{"compound": "hexagonal WN(0001)/orthorhombic Ca2SnO4(010) junction", "method": "r²SCAN+rVV10", "shortest interatomic distance across the interface [Å]": 1.71, "dipole-induced potential shift at the interface [eV]": 0.94}
{"compound": "trigonal GeO2(10-11)/orthorhombic GeSe(100) junction", "method": "r²SCAN+rVV10", "shortest interatomic distance across the interface [Å]": 1.79}
{"compound": "monoclinic Ni3Sn4(001)/cubic CrN(100) junction", "method": "r²SCAN+rVV10", "shortest interatomic distance across the interface [Å]": 1.95, "dipole-induced potential shift at the interface [eV]": 0.789}
{"compound": "orthorhombic IrGe(001)/cubic GaP(100) junction", "method": "r²SCAN+rVV10", "shortest interatomic distance across the interface [Å]": 2.25}